Calculated properties

Crystal & Space group & Functional & Result \\
\hline
Be8FeSi7As12P4 & No. 1 & DFT (r2SCAN) & unit cell volume 588.5 Å³; number of atoms in the cell 32 \\
InIr5 & No. 189 & OFR2 & unit cell volume (6 atoms) 90.73 Å³; volume per atom 15.12 Å³ \\
VCo3Zn2 & P4/mmm & SOGGA & unit cell volume 67.44 Å³; number of formula units Z 1; volume per atom 11.24 Å³ \\
KNa2VO8 & I-42m & DFT (PBEsol) & unit-cell volume 305.0 Å³; number of atoms in the cell 24 \\
AlIn3ScN5 & No. 160 & r2SCAN-L & unit cell volume (hexagonal axes) 432.8 Å³; number of formula units Z 3 \\
PdPtMg2 & No. 225 & EAM (force field) & volume of the conventional unit cell 284.4 Å³; number of formula units Z 4; volume per atom 17.77 Å³ \\
CrGeS3 & No. 148 & r2SCAN+rVV10 & unit cell volume (hexagonal axes) 581.1 Å³; number of formula units Z 6 \\
In2Sc & No. 65 & DFT (r2SCAN) & unit-cell volume 270.8 Å³; number of atoms in the cell 12 \\
Mg2Sn3GeO6 & Cm & SevenNet-l3i5 (machine-learned potential) & conventional cell volume 430.0 Å³; number of formula units Z 2 \\
Li3N & No. 221 & PET-MAD-S 1.6+D3(BJ) (machine-learned potential) & unit-cell volume 56.48 Å³; number of formula units Z 1 \\
La4In2O & I4/mmm & hybrid DFT (HSE06) & unit-cell volume (Z = 2) 423.5 Å³ \\
NdNi2Si2 & I4/mmm & DFT (r2SCAN) & conventional cell volume (10 atoms) 155.9 Å³ \\